Calculated properties

Compound, Space group, Method, Remark, Result, experimental value
HfMn2Si2, I4/mmm, DFT-r2SCAN, -, ρ_calc 8.04 g/cm3; ΔE vs. competing phases 15 meV per atom; cohesive energy 5.00 eV per atom; Fermi-level density of states 0.39 per eV per atom, -
BaY2PdO5, P4/mbm, DFT-r2SCAN, -, ρ_calc 6.68 g/cm3; ΔE vs. competing phases 5 meV per atom; cohesive energy 6.13 eV per atom, -
amorphous Ag20Ge19Si11S50, -, r²SCAN+rVV10, a learned potential made the glass, density d 4.13 g/cm3, -
KTlTe, Pnma, r²SCAN+rVV10, -, ρ_calc 5.70 g/cm3; ΔE vs. competing phases -6 meV per atom; cohesive energy 2.71 eV per atom, -
V2Al3, Cmcm, DFT-r2SCAN, -, ρ_calc 4.228 g/cm3; mean nearest-neighbour distance 2.546 Å; cell length a 2.652 Å; lattice parameter b 25.29 Å; c-axis lattice parameter 4.283 Å; average distance from Al to its 2 nearest neighbors 2.512 Å, -
Ba2VS4, P2_1/m, r²SCAN+rVV10, -, ρ_calc 3.99 g/cm3, -
Fe5Co3, Im-3m, DFT-r2SCAN, -, ρ_calc 8.30 g/cm3; ΔE vs. competing phases -1 meV per atom; cohesive energy 4.86 eV per atom; Fermi-level density of states 0.24 per eV per atom, -
"a-Te-Sb (15 at.% Sb, balance Te)", -, r²SCAN+rVV10, a learned potential made the glass, density d 5.84 g/cm3, -
TaW2Ge, P42/mmc, DFT-r2SCAN, -, ρ_calc 16.38 g/cm3; ΔE vs. competing phases 149 meV per atom; cohesive energy 6.96 eV per atom; Fermi-level density of states 0.38 per eV per atom, -
"a-Se-As-Sb (28 at.% As and 20 at.% Sb, balance Se)", -, a learned potential, -, volumetric mass density 4.716 g/cm3; number density of atoms 32.876 atoms/nm³; ⟨r⟩ 2.548, -
ErCoSi, Pnma, DFT-r2SCAN, -, ρ_calc 8.69 g/cm3; ΔE vs. competing phases 25 meV per atom; Fermi-level density of states 0.65 per eV per atom, -
SrCdO2, R-3m, DFT-r2SCAN, -, ρ_calc 6.49 g/cm3; ΔE vs. competing phases 23 meV per atom; cohesive energy 4.24 eV per atom, -
MgBeO2, P3m1, DFT-r2SCAN, -, ρ_calc 3.20 g/cm3; cohesive energy 5.56 eV per atom, -
Rb4SnO4, P-1, DFT-r2SCAN, -, ρ_calc 4.29 g/cm3; ΔE vs. competing phases -77 meV per atom; cohesive energy 3.58 eV per atom, -
"amorphous Co-Fe-B-Si alloy (27 at.% Fe, 24 at.% B and 14 at.% Si, balance Co)", -, DFT-r2SCAN, a learned potential made the glass, density d 7.14 g/cm3, -
"amorphous silicon phosphorus lithium zirconium oxide (P/(Si+P+Li+Zr) = 0.15, Li/(Si+P+Li+Zr) = 0.09, Zr/(Si+P+Li+Zr) = 0.08)", -, r²SCAN+rVV10, a learned potential made the glass, volumetric mass density 2.508 g/cm3; Young's modulus of elasticity 65.598 GPa; average cation coordination 4.099; mean bond length ⟨d⟩ 1.685 Å; ΔEf -2.886 eV per atom, -
La2CuAg3Sn4, P-4m2, DFT-r2SCAN, -, ρ_calc 7.89 g/cm3, -
"a-Se-As-S (33 at.% As and 24 at.% S, balance Se)", -, r²SCAN+rVV10, a learned potential made the glass, volumetric mass density 3.897 g/cm3; Young's modulus of elasticity 12.998 GPa; ⟨CN⟩ 2.330; mean bond length ⟨d⟩ 2.359 Å; ΔEf -0.027 eV per atom, -
amorphous La70Al23Hf7 oxynitride with 17% N, -, r²SCAN+rVV10, a learned potential made the glass, volumetric mass density 5.948 g/cm3; Young's modulus of elasticity 86.895 GPa; average cation coordination 5.839; mean bond length ⟨d⟩ 2.351 Å; ΔEf -3.204 eV per atom, -
CdSb-type ZnAs, -, r²SCAN+rVV10, -, ρ_calc 6.08 g/cm3; ΔE vs. competing phases 7 meV per atom; cohesive energy 2.56 eV per atom, -
"a-S-Se-As-Ge (29 at.% Se, 18 at.% As and 11 at.% Ge, balance S)", -, r²SCAN+rVV10, a learned potential made the glass, volumetric mass density 3.371 g/cm3; Young's modulus of elasticity 12.368 GPa; ⟨CN⟩ 2.403; mean bond length ⟨d⟩ 2.296 Å; ΔEf -0.091 eV per atom, -
SeO2, R-3, r²SCAN+rVV10, -, ρ_calc 4.20 g/cm3; cohesive energy 3.51 eV per atom, "SeO2 (selenolite, P42/mbc): density 4.16 g/cm³ (calculated from X-ray cell)"
MgPt4CuAl2, R-3m, DFT-r2SCAN, elastically unstable, ρ_calc 13.4 g/cm3, -
Sr2NiTaO6, I4/m, DFT-r2SCAN, -, ρ_calc 7.07 g/cm3; ΔE vs. competing phases 28 meV per atom; cohesive energy 6.07 eV per atom, -